Simulation summary

r2SCAN gives MgCu2Ga4 (C2/m) an imaginary part of the interband dielectric function at 0.5 eV of 84, an imaginary part of the interband dielectric function at 0.75 eV of 67, an imaginary part of the interband dielectric function at 1 eV of 57, an imaginary part of the interband dielectric function at 1.25 eV of 52, an imaginary part of the interband dielectric function at 1.5 eV of 45 and an imaginary part of the interband dielectric function at 2 eV of 33. HSE06 gives Y6WO12 (R-3) (uniaxial [0001] strain of -1.2%) a frequency of the lowest Γ-point optical mode (negative values denote imaginary frequencies) of 111.6 cm⁻¹. r2SCAN with HSE06 band edges predicts that Mg_La in double perovskite La2ZnPtO6 (growth conditions most conducive to defect formation) (remark: further charges may be stable) has a formation energy in the 0 charge state with the Fermi level at the valence band maximum of 2.71 eV and a formation energy in the -1 charge state with the Fermi level at the valence band maximum of 3.13 eV. HSE06 gives AuGaSe2 (I-42d) a calculated lowest direct bandgap of 0.06 eV. r2SCAN gives MgTi2Co2Ir2Al (P-4m2) a V/N of 13.7 A^3/atom. r2SCAN predicts that LaFeSi3 (I4mm) (-1.5% uniaxial strain along [110]) has a V/N of 16.8 A^3/atom. HISS predicts that Heusler Co2MnGa (remark: doubtful) has a frequency of the lowest Γ-point optical mode (negative values denote imaginary frequencies) of 174.2 cm⁻¹. r2SCAN predicts that Ag2CdGeS4 (Pna21) has a strongest infrared line wavenumber of 365 cm⁻¹, an intensity of the strongest infrared line of 299 km/mol, a total IR intensity of 1940 km/mol and a highest polar LO phonon frequency of 399 cm⁻¹. r2SCAN gives Cu3NiS4 (I-42m) a real relative permittivity (n² − k²) at 633 nm of -6.6 and an ε2 at 633 nm of 2.7. r2SCAN predicts that La2Ge2Si (C2/m) has an imaginary part of the interband dielectric function at 0.5 eV of 47, an imaginary part of the interband dielectric function at 0.75 eV of 36, an imaginary part of the interband dielectric function at 1 eV of 29, an imaginary part of the interband dielectric function at 1.25 eV of 25, an imaginary part of the interband dielectric function at 1.5 eV of 25 and an imaginary part of the interband dielectric function at 2 eV of 18. MN15-L gives Li2HgSiTe4 (I-42m) a me* of 0.16 m₀. r2SCAN predicts that LaZr8 (I4/mmm) has an imaginary part of the interband dielectric function at 3 eV of 16 and an imaginary part of the interband dielectric function at 5 eV of 6.2. r2SCAN+SOC gives holes in BaTiOF4 (Pbcm) a Seebeck coefficient α for a doping density of 1e+18/cm³ at 300 K of 704 μV K⁻¹, a Seebeck coefficient α for a doping density of 1e+19/cm³ at 300 K of 506 μV K⁻¹, a Seebeck coefficient α for a doping density of 1e+20/cm³ at 300 K of 307 μV K⁻¹ and a Seebeck coefficient α for a doping density of 1e+21/cm³ at 300 K of 108 μV K⁻¹. r2SCAN gives Zr2Rh3Cu (P-3m1) a V/N of 15.8 A^3/atom. r2SCAN+rVV10 gives CsSrZnCl5 (C2/c) an average atomic basin volume of cesium from Bader analysis of 39.1 Å^3, an average atomic basin volume of strontium from Bader analysis of 19.0 Å^3, an average atomic basin volume of zinc from Bader analysis of 12.7 Å^3 and an average atomic basin volume of chlorine from Bader analysis of 36.7 Å^3. r2SCAN predicts that Na3Pr(BO3)2 (P21/c) (remark: 4f levels left out) has a hydrostatic pressure coefficient of the energy gap of 83.7 meV/GPa, a calculated bandgap volume deformation potential αV of -5.36 eV, a calculated hydrostatic deformation potential of the lowest direct gap (dE/d ln V) of -5.36 eV and a bulk modulus of elasticity of 64.1 GPa. r2SCAN predicts that NaLuZn2F8 (I422) has a convex hull distance ΔE_hull of 48 meV per atom, a cohesive energy Ec of 4.51 eV/atom and a theoretical density of 5.54 g cm⁻³. r2SCAN gives CeY2Pb7 (Cmmm) a net magnetization of 0.10 μB per atom. r2SCAN predicts that BaCu3O4 (Cmmm) has a ΔHf of -1.31 eV/atom. PET-OMat-S (machine-learned potential) gives Al2PtPd (P4/mmm) a ΔHf of -0.91 eV/atom. SevenNet-l3i5 (machine-learned potential) predicts that HfTaIr2 (Pm) has a frequency of the lowest Γ-point optical mode (negative values denote imaginary frequencies) of 60.79 cm⁻¹. r2SCAN+rVV10 with HSE06 band edges gives H_i in cubic cadmium telluride (growth conditions most conducive to defect formation) a defect formation enthalpy with the Fermi energy at midgap of 1.85 eV. r2SCAN gives IrAuIn4 (P4/mmm) a V/N of 22.4 A^3/atom. r2SCAN predicts that amorphous N50W36Si14 (remark: a learned potential made the glass; this method failed its lab check) has a total thermal conductivity κ_tot at 100 K of 0.569 W m⁻¹ K⁻¹, a total thermal conductivity κ_tot at 150 K of 0.778 W m⁻¹ K⁻¹, a total thermal conductivity κ_tot at 200 K of 0.973 W m⁻¹ K⁻¹, a total thermal conductivity κ_tot at 250 K of 1.16 W m⁻¹ K⁻¹, a total thermal conductivity κ_tot at 400 K of 1.75 W m⁻¹ K⁻¹ and a total thermal conductivity κ_tot at 500 K of 2.17 W m⁻¹ K⁻¹. r2SCAN+U predicts that O3-type potassium chromite has an rms vibrational amplitude of potassium along a single axis at T = 0 K of 0.051 angstrom, an rms vibrational amplitude of chromium along a single axis at T = 0 K of 0.036 angstrom and an rms vibrational amplitude of oxygen along a single axis at T = 0 K of 0.052 angstrom. PBEsol gives WPt2Co (Ama2) a V/N of 13.9 A^3/atom. r2SCAN gives UPdGa5 (P4/mmm) a modulus of rigidity of 60.1 GPa, a modulus of elasticity of 150 GPa, a ν of 0.25, a theoretical density of 8.95 g cm⁻³, a bulk modulus of elasticity of 98.2 GPa and an elastic anisotropy (universal index) of 0.12. r2SCAN+rVV10 shifted to the HSE06 gap predicts that Tl2Cd(TeO3)2 (C2/m) has an index of refraction at 589 nm for light polarized 20° from the c-axis of 2.25, a refractive index at 589 nm in a direction 40° from the a axis of 2.40 and a refractive index n along [010] at λ = 589 nm of 2.43. r2SCAN gives Zr3Fe8Al (R3m) a logarithmic volume derivative of the magnetic moment of 1.16 and a bulk modulus of elasticity of 140 GPa. PBEsol predicts that TaAl (Cmmm) has a bulk elastic modulus of 167 GPa. MS-B86bl gives PdAl2 (Fm-3m) an average DOS within approximately ±0.2 eV of the Fermi level of 0.380 states/eV per atom and a mean Fermi velocity ⟨vF⟩ of 10.78 10⁵ m/s. r2SCAN+rVV10 gives the (122) surface of C6H4AgN5 (P-1) (ending in AgCN5H3 over C5H) a γ_surf of 0.16 J/m2.